DFT results

r2SCAN0 gives B4NP2As (No. 25) a unit cell volume of 83.83 Å³, a number of atoms in the cell of 8 and a volume per atom of 10.48 Å³.
N12 predicts that AlCoIrTa (No. 160) has a cell volume (hexagonal axes, 12 atoms) of 167.6 Å³.
PBEsol predicts that ordered Si0.875Ge0.125 (No. 215) has a unit cell volume of 162.6 Å³ and a number of atoms in the cell of 8.
EAM (force field) predicts that fcc Fe has a unit-cell volume (4 atoms) of 47.77 Å³.
PET-OMat-S (machine-learned potential) gives MoTaN2 (No. 164) a unit-cell volume of 41.85 Å³ and a number of formula units Z of 1.
PBE predicts that In2AlP2Sb (P3m1) has a volume of the conventional unit cell of 164.5 Å³ and a number of atoms in the cell of 6.
PBEsol predicts that Ga3AsBi2 (No. 123) has a conventional cell volume (6 atoms) of 134.4 Å³.
PBEsol gives SiGe (No. 8) a volume of the conventional unit cell of 524.7 Å³ and a number of formula units Z of 12.
PET-MAD-S 1.6 (machine-learned potential) predicts that GaIn3As3Sb (No. 6) has a unit cell volume of 228.4 Å³, a number of formula units Z of 1 and a volume per atom of 28.55 Å³.
MACE-MPA-0 (machine-learned potential) gives Cd2ZnMgTe4 (No. 8) a conventional cell volume (16 atoms) of 550.4 Å³.
r2SCAN+SOC predicts that Ta2Rh2GaAl (Amm2) has a volume of the conventional unit cell of 181.3 Å³ and a number of formula units Z of 2.
OFR2 predicts that RuFeNb6 (No. 200) has a unit cell volume of 130.4 Å³, a number of formula units Z of 1 and a volume per atom of 16.30 Å³.
HSEsol predicts that Tl3NaTe4 (No. 97) has a unit cell volume (Z = 2) of 502.1 Å³ and a volume per atom of 31.38 Å³.
PET-OMat-S (machine-learned potential) gives Ba3AsBr3 (Pm-3m) a unit cell volume of 296.0 Å³, a number of formula units Z of 1 and a volume per atom of 42.28 Å³.
r2SCAN gives Al3CoNb2 (No. 123) a unit-cell volume (6 atoms) of 89.40 Å³.
r2SCAN predicts that Mn2Fe4GeSi (P-4m2) has a conventional cell volume of 95.92 Å³, a number of atoms in the cell of 8 and a volume per atom of 11.99 Å³.